Within SevenNet-0 (machine-learned potential), K2AgCrF6 [Fm-3m] is found to have a volume of the unit cell of 662.3 Å³, a number of atoms in the cell of 40 and a volume per atom of 16.56 Å³.
NbAlLiP$_{3}$ [No. 40] was studied in DFT (PBEsol), where its volume of the unit cell (24 atoms) equals 455.7 Å³.